Within r2SCAN meta-GGA, thortveitite-type magnesium pyroarsenate (C2/m) is found to have a volume of the conventional unit cell of 259.8 Å³ and a number of atoms in the cell of 22.

A15 Mo3Al was studied in r2SCAN meta-GGA, where its unit cell volume (8 atoms) equals 121.3 Å³.

SnSO4 (stannous sulfate) (Pnma) was studied in HSE06 hybrid DFT, where its unit cell volume (Z = 4) equals 392.9 Å³.

Within MACE-MPA-0 (machine-learned potential), C1 O1 Pb1 V1 (P3m1) is found to have a unit cell volume (4 atoms) of 73.16 Å³.

Be4 Hg1 Te5 (I-4) was studied in DFT (PBEsol), where its unit cell volume equals 481.9 Å³ and its number of formula units Z equals 2.

Ni2Co3 (I4/mmm) was studied in DFT (PBEsol), where its cell volume V equals 105.4 Å³ and its number of formula units Z equals 2.

Within DFT (PBE), Be1 Pt2 Zn1 (P4/mmm) is found to have a unit cell volume of 52.40 Å³, a number of formula units Z of 1 and a volume per atom of 13.10 Å³.

Within r2SCAN meta-GGA, As1 Ba1 Rb1 (P6_3/mmc) is found to have a volume of the unit cell of 208.9 Å³ and a number of formula units Z of 2.

Within DFT (PBEsol), rock-salt MgS (Fm-3m) is found to have a volume of the conventional unit cell of 138.8 Å³ and a number of atoms in the cell of 8.

Ba1 Na2 Pb1 (Pmmn) was studied in r²SCAN+rVV10, where its unit cell volume equals 288.7 Å³ and its number of formula units Z equals 2.

Ir1 Ni1 P2 Sr1 (I-4m2) was studied in OFR2, where its cell volume V equals 176.0 Å³ and its number of atoms in the cell equals 10.

Within DFT (PBE), chalcopyrite AgAlSe2 (I-42d) is found to have a volume of the conventional unit cell (16 atoms) of 404.2 Å³.

Within r2SCAN meta-GGA, MgC2 (magnesium acetylide) (I4/mmm) is found to have a unit-cell volume (Z = 2) of 73.06 Å³.

Within r2SCAN meta-GGA, Al3 Hf6 Sc2 Y1 (P4/mmm) is found to have a unit cell volume of 251.9 Å³ and a number of atoms in the cell of 12.

Al3 As1 Ga1 N3 (Pm) was studied in AM05, where its conventional cell volume equals 105.3 Å³, its number of atoms in the cell equals 8 and its volume per atom equals 13.16 Å³.

Within r2SCAN meta-GGA, Fe1 Mo1 O6 Ra2 (I4/mmm) is found to have a unit cell volume of 551.2 Å³ and a number of formula units Z of 4.

Within DFT (PBE), Ba3Bi2TeO9 (P-3c1) is found to have a conventional cell volume of 509.4 Å³ and a number of formula units Z of 2.

HfO2 (hafnia) (Pca2_1) was studied in PET-MAD-S 1.6 (machine-learned potential), where its volume of the unit cell equals 133.7 Å³ and its number of atoms in the cell equals 12.

Within PET-OMat-S (machine-learned potential), Cl6 Ge1 Li1 Na1 Pb1 (R3) is found to have a cell volume (hexagonal axes, 30 atoms) of 858.0 Å³ and a volume per atom of 28.60 Å³.

VAs2 (C2/m) was studied in r2SCAN meta-GGA, where its volume of the conventional unit cell (Z = 4) equals 192.0 Å³.

Within r²SCAN+rVV10, B50 Na2 O18 Si5 (P1) is found to have a unit-cell volume (75 atoms) of 645.0 Å³.

Within r2SCAN meta-GGA, Ca2 Ir1 Rh1 Sn4 (Amm2) is found to have a unit cell volume (16 atoms) of 355.5 Å³.

Ba3 O9 Ti2 Zr1 (P4/mmm) was studied in DFT (PBEsol), where its unit cell volume equals 198.8 Å³ and its number of atoms in the cell equals 15.

Hg2 Mg1 S1 Se2 (P1) was studied in DFT (PBEsol), where its conventional cell volume (Z = 1) equals 160.0 Å³.